1. C16H11AgF2N3O2P (P-1): r2SCAN+rVV10 band gap pressure coefficient -56.8 meV/GPa, calculated dE_g/d ln V 0.64 eV, calculated volume deformation potential of the minimum direct band gap 0.72 eV, incompressibility K 11.3 GPa
2. Cs3Mo2O7Br (P63/mmc): r2SCAN band gap pressure coefficient 12.3 meV/GPa, calculated dE_g/d ln V -0.28 eV, calculated volume deformation potential of the minimum direct band gap -0.23 eV, incompressibility K 22.3 GPa
3. silver nitrite (C2): r2SCAN+rVV10 band gap pressure coefficient -76.0 meV/GPa, calculated dE_g/d ln V 2.87 eV, calculated volume deformation potential of the minimum direct band gap 3.02 eV, incompressibility K 37.7 GPa
4. CH7ClCuN2O6 (Pnma): r2SCAN+rVV10 band gap pressure coefficient -28.5 meV/GPa, calculated dE_g/d ln V 0.62 eV, calculated volume deformation potential of the minimum direct band gap 0.20 eV, logarithmic volume derivative of the magnetic moment 0.07, incompressibility K 21.6 GPa
5. La2BiAsO6 (Cmc21): r2SCAN band gap pressure coefficient -37.6 meV/GPa, calculated dE_g/d ln V 2.94 eV, calculated volume deformation potential of the minimum direct band gap 2.95 eV, incompressibility K 78.1 GPa
6. Er3NiGaS7 (P63): r2SCAN (remark: 4f levels left out; 4f moments left out) band gap pressure coefficient -26.5 meV/GPa, calculated dE_g/d ln V 1.85 eV, calculated volume deformation potential of the minimum direct band gap 1.44 eV, logarithmic volume derivative of the magnetic moment 0.11, incompressibility K 69.7 GPa
7. cubic europium(II) fluoride: r2SCAN band gap pressure coefficient 4.7 meV/GPa, calculated dE_g/d ln V -0.36 eV, calculated volume deformation potential of the minimum direct band gap -0.51 eV, logarithmic volume derivative of the magnetic moment 0.01, incompressibility K 76.8 GPa; vs observed: bulk modulus = 64.4 GPa (fluorite, 300 K, adiabatic, ultrasonic pulse)
8. AgCoPO4 (P-1): r2SCAN+U band gap pressure coefficient 23.0 meV/GPa, calculated dE_g/d ln V -1.80 eV, calculated volume deformation potential of the minimum direct band gap -2.55 eV, logarithmic volume derivative of the magnetic moment 0.04, incompressibility K 78.3 GPa
9. Y6CrO12 (R-3): r2SCAN band gap pressure coefficient -13.9 meV/GPa, calculated dE_g/d ln V 2.15 eV, calculated volume deformation potential of the minimum direct band gap 1.56 eV, incompressibility K 155 GPa
10. C6H8NNaO5 (Ima2): r2SCAN+rVV10 band gap pressure coefficient -51.2 meV/GPa, calculated dE_g/d ln V 0.99 eV, calculated volume deformation potential of the minimum direct band gap 0.81 eV, incompressibility K 19.3 GPa
11. C7H7CeN2O8 (P-1): r2SCAN+rVV10 band gap pressure coefficient -49.6 meV/GPa, calculated dE_g/d ln V 1.21 eV, calculated volume deformation potential of the minimum direct band gap 1.23 eV, incompressibility K 24.5 GPa
12. lithium vanadium pyrophosphate (P21): r2SCAN+U band gap pressure coefficient -7.1 meV/GPa, calculated dE_g/d ln V 0.44 eV, calculated volume deformation potential of the minimum direct band gap 0.60 eV, logarithmic volume derivative of the magnetic moment 0.10, incompressibility K 62.6 GPa